With HSE06+SOC, we obtain for electrons in trigonal Li4P2S6 (P-3m1, #164) a Seebeck coefficient at 900 K (doping 1e+18 per cm³) of -707 μV/K, a Seebeck coefficient at 900 K (doping 1e+19 per cm³) of -509 μV/K, a Seebeck coefficient at 900 K (doping 1e+20 per cm³) of -313 μV/K and a Seebeck coefficient at 900 K (doping 1e+21 per cm³) of -133 μV/K.

With r2SCAN+SOC, we obtain for electrons in keatite (SiO2) a Seebeck coefficient at 900 K (doping 1e+18 per cm³) of -554 μV/K, a Seebeck coefficient at 900 K (doping 1e+19 per cm³) of -357 μV/K and a Seebeck coefficient at 900 K (doping 1e+20 per cm³) of -173 μV/K.

Calculations on electrons in delafossite RhAgO2 with HSE06+SOC yield a Seebeck coefficient at 900 K (doping 1e+18 per cm³) of -712 μV/K, a Seebeck coefficient at 900 K (doping 1e+19 per cm³) of -514 μV/K, a Seebeck coefficient at 900 K (doping 1e+20 per cm³) of -318 μV/K and a Seebeck coefficient at 900 K (doping 1e+21 per cm³) of -140 μV/K.

Calculations on holes in monoclinic Mg2TeSe (Cm, #8) with HSE06+SOC yield a Seebeck coefficient at 900 K (doping 1e+18 per cm³) of 697 μV/K, a Seebeck coefficient at 900 K (doping 1e+19 per cm³) of 498 μV/K, a Seebeck coefficient at 900 K (doping 1e+20 per cm³) of 300 μV/K and a Seebeck coefficient at 900 K (doping 1e+21 per cm³) of 110 μV/K.

Calculations on electrons in hexagonal In2AuAgO4 (P-6m2, #187) with r2SCAN+SOC (remark: The undoped crystal's own electrons and holes change the coefficient by 10 μV/K or more up to 10²⁰ per cm³ at 300 K, up to 10²⁰ at 600 K and up to 10²⁰ at 900 K, and the second set's often at heavier doping and lower temperature too. Those values, of which some even have their sign reversed, hang on the overlap, and on giving electrons and holes the same relaxation time. r2SCAN can close a real gap. HSE06 gives these bands a gap of 0.59 eV) yield a Seebeck coefficient at 900 K (doping 1e+18 per cm³) of 23 μV/K and a Seebeck coefficient at 900 K (doping 1e+19 per cm³) of 20 μV/K.

Calculations on electrons in ThGeO4 (I41/a) with HSE06+SOC yield a Seebeck coefficient at 900 K (doping 1e+18 per cm³) of -616 μV/K, a Seebeck coefficient at 900 K (doping 1e+19 per cm³) of -420 μV/K, a Seebeck coefficient at 900 K (doping 1e+20 per cm³) of -247 μV/K and a Seebeck coefficient at 900 K (doping 1e+21 per cm³) of -140 μV/K.

With HSE06+SOC, we obtain for holes in Na2Se2 (P63/mmc) a Seebeck coefficient at 900 K (doping 1e+18 per cm³) of 741 μV/K, a Seebeck coefficient at 900 K (doping 1e+19 per cm³) of 547 μV/K, a Seebeck coefficient at 900 K (doping 1e+20 per cm³) of 354 μV/K and a Seebeck coefficient at 900 K (doping 1e+21 per cm³) of 180 μV/K.

With r2SCAN+SOC, we obtain for electrons in tetragonal BeAg2GeS4 (I-4, #82) a Seebeck coefficient at 900 K (doping 1e+18 per cm³) of -546 μV/K, a Seebeck coefficient at 900 K (doping 1e+19 per cm³) of -354 μV/K, a Seebeck coefficient at 900 K (doping 1e+20 per cm³) of -200 μV/K and a Seebeck coefficient at 900 K (doping 1e+21 per cm³) of -90 μV/K.